First-principles data

LDA run on Rb2ZnBr4 [I4/mmm] finished: lowest optical phonon at the zone centre (negative if imaginary) = 44.71 cm⁻¹
MACE-MPA-0 (machine-learned potential) run on YbMn2Sb2 [P-3m1] (remark: not the ground state) finished: lowest optical phonon at the zone centre (negative if imaginary) = 59.29 cm⁻¹
PET-MAD-S 1.6 (machine-learned potential) run on Fr2AgGaF6 [Fm-3m], -1.5% biaxial strain in the (111) plane finished: lowest optical phonon at the zone centre (negative if imaginary) = 66.57 cm⁻¹
PET-OMat-S+D3(BJ) (machine-learned potential) run on ZrSiC2 [P3m1], at 5 GPa finished: lowest optical phonon at the zone centre (negative if imaginary) = 151.4 cm⁻¹